Simulation summary

CoBrCl (Pmm2); DFT (PBE); magnetic moment 0.00 μB/formula unit
Ta4P (I422); r2SCAN meta-GGA; magnetic moment 0.00 μB per formula unit
SrMnAl6 (P4/mmm); HSE06 hybrid DFT (remark: another spin order may be lower); total magnetic moment 3.48 μB per formula unit
NaAlTi3O8 (Cm); HSE06 hybrid DFT; magnetic moment 0.00 μB per formula unit
KNaLiP7 (Pbca); r2SCAN meta-GGA; total magnetic moment 0.00 μB/formula unit
Ba2IrZnO6 (Fm-3m); SCAN+rVV10 (remark: other calculations of this phase find no net moment); net magnetic moment 3.0 μB/formula unit
Cr2BiBr2I (Pmm2); HSE06 hybrid DFT (remark: doubtful: the k-mesh, or the interpolation on it, may be too coarse; another spin order may be lower); net magnetic moment 6.44 μB/formula unit
Li3OsO4 (C2/m); HSE06 hybrid DFT (remark: not the ground state); net moment 3.00 μB/formula unit
Rb3Mn2Br7 (I4/mmm); HISS (remark: not the ground state); magnetic moment 10.00 μB per formula unit
Sr4Ni6TeO16 (Fmm2); PBE+U; magnetic moment 0.00 μB/formula unit
V4Pd3Cu (C222); r2SCAN meta-GGA (remark: the magnetic order is undecided); magnetic moment 6.73 μB per formula unit
ilmenite-type MgGeO3 (R-3); r2SCAN+rVV10; total magnetic moment 0.00 μB per formula unit
TiV2MoO10 (P4); r2SCAN+U (remark: the magnetic order is undecided); magnetic moment 0.00 μB/formula unit
Y4FeGa6Ge6 (Im-3m); DFT (PBE); magnetic moment 0.00 μB/formula unit
CuBi2MnO6 (C2/m); HSE06 hybrid DFT (remark: not the ground state); net magnetic moment 4.0 μB/formula unit
PtAg3 (Pmmm); r2SCAN meta-GGA; total magnetic moment 0.00 μB per formula unit
Cu2MnCl4 (I-4); SCAN (remark: other calculations of this phase find no net moment); magnetic moment 5.00 μB/formula unit
Li3TaS4 (I-42m); r2SCAN meta-GGA; magnetic moment 0.00 μB per formula unit
NiMo2O7 (R-3); r2SCAN+U (remark: the magnetic order is undecided); net magnetic moment 2.0 μB per formula unit
W2OsB (Pnma); r2SCAN meta-GGA; net magnetic moment 0.00 μB/formula unit
Ba2CuFeO3S (P4/nmm); HSE06 hybrid DFT (remark: another spin order may be lower); net moment 5.00 μB/formula unit
RuRh3In4 (Cmmm); r2SCAN+rVV10; net magnetic moment 0.00 μB per formula unit
Cr4O5 (Cmcm); DFT (PBE) (remark: another spin order may be lower); net moment 13.28 μB/formula unit
Nb5Co5RuPt (Imm2); HSE06 hybrid DFT (remark: another spin order may be lower); net moment 8.42 μB/formula unit